Simulation summary

rock-salt BaTe (Fm-3m) by derived from diffusion Monte Carlo on cohesion (with LDA's fixed nodes) and from the RPA on formation and cohesion (on r2SCAN's orbitals) -> shortfall of the RPA's cohesive energy 0.19 eV per atom
CaBeSbH (P3m1) by derived from diffusion Monte Carlo on cohesion (with LDA's fixed nodes) and from the RPA on formation and cohesion (on r2SCAN's orbitals) -> shortfall of the RPA's cohesive energy 0.05 eV per atom